First-principles data

BiSeBr (bismuth selenide bromide) (space group P3m1); rVV10; conventional cell volume (3 atoms) 96.48 Å³; volume per atom 32.16 Å³
V$_{2}$Zn$_{3}$HgGa$_{2}$ (space group Fmmm); DFT-PBEsol; conventional cell volume 463.6 Å³; number of formula units Z 4; volume per atom 14.49 Å³